Computed values

We ran DFT-r2SCAN on intermetallic Y3Mg3Ag2Au (space group P-62m, no. 189) and found that its elastic constant (C11) is 86.9 GPa, its elastic constant (C12) is 48.3 GPa, its elastic constant (C13) is 61.4 GPa, its elastic constant (C33) is 76.2 GPa and its elastic constant (C44) is 36.3 GPa.
We ran r2SCAN+rVV10 on the barium lanthanum sulfide BaLa2S4 (space group Pnma, no. 62) and found that its elastic constant (C11) is 75.2 GPa, its elastic constant (C12) is 38.8 GPa, its elastic constant (C13) is 30.7 GPa, its elastic constant (C22) is 109 GPa, its elastic constant (C23) is 48.7 GPa and its elastic constant (C33) is 88.5 GPa.